Formula & Symmetry & Theory & Remark & Result \\
\hline
MgCoO$_2$ & R3m & rigid-ion Morse (force field) & not the ground state & volume of the unit cell (hexagonal axes) 289.7 Å³; number of atoms in the cell 24 \\
MnPd$_{14}$PtS$_{16}$ & C2 & DFT (r2SCAN) & - & volume of the unit cell 1120 Å³; number of atoms in the cell 64 \\
CrFe$_3$ & R$\bar{3}$m & MACE-MPA-0 (machine-learned potential) & - & volume of the unit cell (hexagonal axes, Z = 3) 139.9 Å³; volume per atom 11.66 Å³ \\
CsKBa2Sb2 & P-6m2 & DFT-PBEsol & - & volume of the unit cell 465.0 Å³; number of atoms in the cell 12 \\
Sc$_2$In$_2$AlN$_5$ & R3m & vdW-DF & - & volume of the unit cell (hexagonal axes) 360.1 Å³; number of formula units Z 3; volume per atom 12.00 Å³ \\
Na$_2$MnFeH$_6$ & Fm$\bar{3}$m & DFT-PBE & - & volume of the unit cell 350.8 Å³; number of atoms in the cell 40 \\
CaCO2(SO4) & C2/c & DFT (r2SCAN) & - & volume of the unit cell 545.4 Å³; number of formula units Z 4 \\
Li5As4 & C2/m & DFT (r2SCAN) & - & volume of the unit cell 320.8 Å³; number of formula units Z 2; volume per atom 17.82 Å³ \\
TaCrB$_4$ & P6/mmm & DFT (r2SCAN) & - & volume of the unit cell 51.60 Å³; number of formula units Z 1 \\
SrHfTeO$_6$ & P312 & r2SCAN0 & - & volume of the unit cell 130.0 Å³; number of formula units Z 1 \\
HgMo4S8 & Cmc21 & DFT (r2SCAN) & - & volume of the unit cell 1319 Å³; number of atoms in the cell 52; volume per atom 25.37 Å³ \\
Hf$_4$CNS$_2$ & P312 & DFT-PBE & - & volume of the unit cell (Z = 3) 351.7 Å³; volume per atom 14.65 Å³ \\
VN & Fm$\bar{3}$m & DFT (LDA) & - & volume of the unit cell (8 atoms) 66.12 Å³ \\
Zn8Sb & I4/mmm & DFT (r2SCAN) & - & volume of the unit cell 290.5 Å³; number of atoms in the cell 18; volume per atom 16.14 Å³ \\
SrZrP$_2$O$_8$ & P$\bar{3}$ & BLYP & - & volume of the unit cell (Z = 1) 179.8 Å³ \\
KSrSCl & R3m & PET-OMat-S (machine-learned potential) & - & volume of the unit cell (hexagonal axes) 369.9 Å³; number of formula units Z 3 \\
Zr$_5$Al$_2$C$_6$ & P$\bar{3}$m1 & DFT-PBE & - & volume of the unit cell 172.0 Å³; number of formula units Z 1 \\
Cu$_2$CdZnO$_4$ & P4/mmm & MACE-MPA-0 (machine-learned potential) & - & volume of the unit cell 86.72 Å³; number of formula units Z 1 \\
RbNbO$_3$ & Cmcm & r2SCANh & - & volume of the unit cell 364.6 Å³; number of formula units Z 4 \\
bcc Na & - & PET-MAD-S 1.6 (machine-learned potential) & - & volume of the unit cell 75.16 Å³; number of atoms in the cell 2 \\
Pt$_2$Nb$_{11}$N$_{10}$ & R3m & DFT (r2SCAN) & - & volume of the unit cell (hexagonal axes) 799.0 Å³; number of atoms in the cell 69 \\
ilmenite-type MgSiO$_3$ & - & DFT (LDA) & - & volume of the unit cell (hexagonal axes) 258.4 Å³; number of atoms in the cell 30 \\
In$_2$PO$_5$ & P$\bar{1}$ & DFT (LDA) & - & volume of the unit cell (16 atoms) 193.5 Å³ \\
ordered Zn$_{0.5}$Cd$_{0.5}$S & P$\bar{4}$m2 & MACE-MPA-0 (machine-learned potential) & - & volume of the unit cell 92.16 Å³; number of atoms in the cell 4; volume per atom 23.04 Å³ \\
MgAg2SnS4 & I-4 & DFT-PBEsol & - & volume of the unit cell (Z = 2) 371.1 Å³ \\
MgVI$_4$ & R$\bar{3}$m & r2SCAN+rVV10 & - & volume of the unit cell (hexagonal axes, Z = 3) 599.0 Å³ \\
SrHfO3 & Ima2 & hybrid DFT (HSE06) & - & volume of the unit cell (Z = 4) 298.0 Å³; volume per atom 14.90 Å³ \\
Sc$_2$In$_2$YN$_5$ & R$\bar{3}$m & DFT (r2SCAN) & - & volume of the unit cell (hexagonal axes) 375.5 Å³; number of formula units Z 3 \\
BaTi$_4$S$_8$ & R$\bar{3}$m & DFT-PBEsol & - & volume of the unit cell (hexagonal axes) 894.3 Å³; number of formula units Z 3; volume per atom 22.93 Å³ \\
Pb$_8$Se$_3$STe$_4$ & R$\bar{3}$m & MACE-MPA-0 (machine-learned potential) & - & volume of the unit cell (hexagonal axes) 1555 Å³; number of atoms in the cell 48; volume per atom 32.40 Å³ \\
ZnFeSi$_2$N$_4$ & P2$_1$ & DFT (r2SCAN) & - & volume of the unit cell (Z = 2) 165.4 Å³ \\
cubic perovskite CsCdF3 & Pm-3m & BLYP & - & volume of the unit cell (5 atoms) 98.25 Å³ \\